DFT results

## Y$_4$ON$_3$ [Pm$\bar{3}$m, cubic]
DFT-r2SCAN results
lowest plasma energy ħω_p over all polarisations: 4.41 eV
second-highest principal plasma energy divided by the highest: 1
flat-surface solar absorptance: 50 %
T$_{vis}$ (daylight, 200 nm thick film): 41 %
−ε$_1$/ε$_2$ at 555 nm: 0.00
spectral reflectance at 555 nm: 6 %

## Li$_{19}$Cu$_2$Zn$_3$Si$_8$ [P$\bar{4}$, tetragonal], wavelength: 633, thickness: 10
DFT-PBEsol results
lowest plasma energy ħω_p over all polarisations: 4.57 eV
second-highest principal plasma energy divided by the highest: 0.97
width of the transparency window above the lowest plasmon: 0.31 eV
spectral reflectance at 633 nm: 16 %
−ε$_1$/ε$_2$ at 633 nm: 0.00
lightness in CIE L*a*b* colour space: 63

## K$_6$ScHf$_2$Te$_6$Cl$_3$ [P$\bar{3}$1m, trigonal], wavelength: 555, thickness: 200
r2SCAN+rVV10 results
lowest plasma energy ħω_p over all polarisations: 0.13 eV
second-highest principal plasma energy divided by the highest: 1
width of the transparency window above the lowest plasmon: 0.00 eV
spectral reflectance at 555 nm: 24 %
−ε$_1$/ε$_2$ at 555 nm: 0.00
lightness in CIE L*a*b* colour space: 55

## cubic KTi2F6 [No. 225]
DFT-r2SCAN results
lowest plasma energy ħω_p over all polarisations: 2.16 eV
second-highest principal plasma energy divided by the highest: 1
flat-surface solar absorptance: 60 %
T$_{vis}$ (daylight, 10 nm thick film): 99 %
−ε$_1$/ε$_2$ at 633 nm: 0.00
spectral reflectance at 633 nm: 1 %